ordered Si0.5Ge0.5 (#166) by HSE06 -> calculated E_g 0.84 eV; vs experimental value: Si0.5Ge0.5 (alloy, amorphous): optical gap 1.45 eV (film, hydrogenated a-Si,Ge:H, about 50 at.% Ge, glow discharge, Tauc plot)